vdW-DF-cx gives ZnO (space group P63/mmc) a unit cell volume of 55.45 Å³, a number of formula units Z of 2 and a volume per atom of 13.86 Å³.

GFN1-xTB (tight binding) predicts that Al6PAs5 (space group R3) has a volume of the unit cell (hexagonal axes) of 776.7 Å³ and a number of formula units Z of 3.

r²SCANh gives BaSrFe4O8 (space group P-31m) a unit cell volume of 206.1 Å³, a number of formula units Z of 1 and a volume per atom of 14.72 Å³.

DFT (r2SCAN) gives O6Pb2SnZr (space group P4mm, tetragonal) a conventional cell volume of 141.9 Å³ and a number of atoms in the cell of 10.

PET-OMAD-S (machine-learned potential) gives CdS3Zn2 (space group P3m1, trigonal) a unit cell volume of 125.8 Å³, a number of atoms in the cell of 6 and a volume per atom of 20.97 Å³.

PET-OMat-S (machine-learned potential) predicts that CuAu-ordered GaInSb2 (space group P-4m2, tetragonal) has a volume of the unit cell of 132.9 Å³ and a number of atoms in the cell of 4.

DFT (PBEsol) predicts that As4Ga3In2Sb (space group R3m, rhombohedral) has a unit cell volume (hexagonal axes, 30 atoms) of 781.4 Å³.

DFT (r2SCAN) gives GaIn3Pt4 (space group Fmmm, orthorhombic) a volume of the unit cell of 545.0 Å³ and a number of atoms in the cell of 32.

r²SCAN+rVV10 predicts that BaLa5Se8 (space group I-4) has a volume of the conventional unit cell (Z = 2) of 766.9 Å³.

DFT (PBEsol) predicts that GeTe2 (space group Pbcn, orthorhombic) has a volume of the conventional unit cell of 344.3 Å³ and a number of atoms in the cell of 12.

DFT (LDA) gives HfBr4 (space group P2/c) a cell volume V of 275.7 Å³ and a number of atoms in the cell of 10.

DFT (r2SCAN) gives Al2Co4NbTi (space group Pmm2, orthorhombic) a volume of the unit cell (8 atoms) of 101.5 Å³.

DFT (r2SCAN) gives MoV2W (space group Fm-3m, cubic) a unit cell volume (16 atoms) of 229.4 Å³.

DFT (r2SCAN) predicts that LaO6Sc2Y (space group P4/mmm, tetragonal) has a unit cell volume of 130.4 Å³, a number of formula units Z of 1 and a volume per atom of 13.04 Å³.

HSE06+D3 predicts that orthorhombic YFeO3 (space group Pnma) has a unit-cell volume (20 atoms) of 219.6 Å³.

r²SCAN+rVV10 gives InN a unit cell volume of 61.84 Å³ and a number of atoms in the cell of 4.